Formula  Functional  Remark  Barrier height ΦBn [eV]  Barrier height ΦBp [eV]
cubic TiIr3 (100)/cubic ScNiBi (100) stack  r²SCAN+rVV10 with HSE06 band edges  this method failed a lab check: a barrier's change between two metals on one substrate  0.34  -0.14